{"compound": "Fe4O5", "space_group": "Cmcm", "method": "r2SCAN+U", "C11 [GPa]": 364, "C12 [GPa]": 140, "C13 [GPa]": 126, "C22 [GPa]": 290, "C23 [GPa]": 116, "C33 [GPa]": 293}
{"compound": "HfEuSi2O7", "space_group": "C2", "method": "r²SCAN", "C44 [GPa]": 89.1, "C55 [GPa]": 97.0, "C66 [GPa]": 53.2, "C15 [GPa]": -13.6, "C25 [GPa]": 46.9, "C35 [GPa]": 23.2}
{"compound": "PdRhGe", "space_group": "Pnma", "method": "r²SCAN", "C44 [GPa]": 42.8, "C55 [GPa]": 51.3, "C66 [GPa]": 81.8}
{"compound": "ScYOSe2", "space_group": "P4/nmm", "method": "r²SCAN", "C11 [GPa]": 159, "C12 [GPa]": 49.5, "C13 [GPa]": 43.4, "C33 [GPa]": 123, "C44 [GPa]": 18.4, "C66 [GPa]": 61.3}
{"compound": "Sc6C2ON2", "space_group": "C2/m", "method": "r²SCAN", "C46 [GPa]": -11.4}
{"compound": "Ru4MgY5", "space_group": "P4/mmm", "method": "r²SCAN", "C11 [GPa]": 177, "C12 [GPa]": 49.5, "C13 [GPa]": 48.9, "C33 [GPa]": 102, "C44 [GPa]": 35.4, "C66 [GPa]": 31.3}
{"compound": "Co2Te3O8", "space_group": "C2/c", "method": "r2SCAN+U", "C11 [GPa]": 81.3, "C12 [GPa]": 33.7, "C13 [GPa]": 34.2, "C22 [GPa]": 110, "C23 [GPa]": 24.1, "C33 [GPa]": 106}
{"compound": "AlGa5In2", "space_group": "P-1", "method": "r²SCAN", "C11 [GPa]": 104, "C12 [GPa]": 45.9, "C13 [GPa]": 37.5, "C22 [GPa]": 61.0, "C23 [GPa]": 38.4, "C33 [GPa]": 79.0}
{"compound": "K4Na2TeO6", "space_group": "P21/c", "method": "r²SCAN", "C46 [GPa]": -5.9}
{"compound": "ThIr5", "space_group": "P6/mmm", "method": "r²SCAN", "C11 [GPa]": 381, "C12 [GPa]": 222, "C13 [GPa]": 169, "C33 [GPa]": 510, "C44 [GPa]": 111}
{"compound": "VCa3N3", "space_group": "Cmcm", "method": "r²SCAN", "C44 [GPa]": 57.1, "C55 [GPa]": 51.5, "C66 [GPa]": 57.0}
{"compound": "Ru2LaGeP", "space_group": "I4mm", "method": "r²SCAN", "C11 [GPa]": 275, "C12 [GPa]": 110, "C13 [GPa]": 77.2, "C33 [GPa]": 138, "C44 [GPa]": 81.8, "C66 [GPa]": 122}
{"compound": "PdFeY2C", "space_group": "P4/mmm", "method": "r²SCAN", "C11 [GPa]": 206, "C12 [GPa]": 57.6, "C13 [GPa]": 39.6, "C33 [GPa]": 284, "C44 [GPa]": 33.6, "C66 [GPa]": 45.2}
{"compound": "Sr2PdHfO6", "space_group": "P21/c", "method": "r²SCAN", "C46 [GPa]": -3.6}
{"compound": "CoZnCaF6", "space_group": "P-31c", "method": "r2SCAN+U", "C11 [GPa]": 135, "C12 [GPa]": 74.5, "C13 [GPa]": 68.0, "C33 [GPa]": 88.9, "C44 [GPa]": 45.3, "C15 [GPa]": 9.7}
{"compound": "Y2SeS2", "space_group": "Immm", "method": "r2SCAN+rVV10", "C11 [GPa]": 116, "C12 [GPa]": 29.5, "C13 [GPa]": 28.8, "C22 [GPa]": 153, "C23 [GPa]": 38.1, "C33 [GPa]": 69.0}
{"compound": "MnAs2", "space_group": "Pnnm", "method": "r²SCAN", "C11 [GPa]": 158, "C12 [GPa]": 41.2, "C13 [GPa]": 61.9, "C22 [GPa]": 180, "C23 [GPa]": 34.7, "C33 [GPa]": 77.1}
{"compound": "InPtNi4", "space_group": "F-43m", "method": "r²SCAN", "C11 [GPa]": 273, "C12 [GPa]": 159, "C44 [GPa]": 75.0}
{"compound": "Bi2PdBa", "space_group": "Cmmm", "method": "r2SCAN+rVV10", "C11 [GPa]": 96.8, "C12 [GPa]": 28.4, "C13 [GPa]": 20.6, "C22 [GPa]": 67.5, "C23 [GPa]": 49.0, "C33 [GPa]": 111}
{"compound": "La2IrSi3", "space_group": "Fmmm", "method": "r²SCAN", "C11 [GPa]": 228, "C12 [GPa]": 44.2, "C13 [GPa]": 73.4, "C22 [GPa]": 157, "C23 [GPa]": 50.7, "C33 [GPa]": 227}
{"compound": "Y3Pt4Ge4", "space_group": "Immm", "method": "r²SCAN", "C44 [GPa]": 66.6, "C55 [GPa]": 67.3, "C66 [GPa]": 70.2}
{"compound": "Co4Y3Ca9O24", "space_group": "P1", "method": "r2SCAN+U", "C44 [GPa]": 63.9, "C55 [GPa]": 63.1, "C66 [GPa]": 65.1, "C14 [GPa]": -22.4, "C15 [GPa]": -6.4, "C16 [GPa]": -0.9}
{"compound": "LT-zirconium molybdate", "method": "r²SCAN", "C11 [GPa]": 117, "C12 [GPa]": 48.1, "C13 [GPa]": 40.0, "C22 [GPa]": 66.2, "C23 [GPa]": 37.6, "C33 [GPa]": 112}
{"compound": "La4N2Te3", "space_group": "C2/m", "method": "r2SCAN+rVV10", "C44 [GPa]": 25.5, "C55 [GPa]": 23.7, "C66 [GPa]": 26.7, "C15 [GPa]": 3.1, "C25 [GPa]": 5.4, "C35 [GPa]": 6.6}